Simulation summary

Li4Al3Ge3O12Br (space group P-43n) | DFT-r2SCAN | bulk over shear modulus: 1.85 | longitudinal sound speed: 5.58 km/s | transverse sound speed: 3.13 km/s | mean sound speed: 3.48 km/s | Debye temperature: 430 K | minimum lattice thermal conductivity: 1.1 W/(m K)
V5Si3B (space group P63/mcm) | DFT-r2SCAN | permittivity at 633 nm (ε1): -0.03 | permittivity at 633 nm (ε2): 18
CeSm2Ru2 (space group C2/c), (1 1 1) slab | DFT-r2SCAN | work function: 2.92 eV
ScTi2N3 (space group P-3m1) | phonons alone in PBEsol, at 300 K | mean free path of electrons at 300 K: 5.7 nm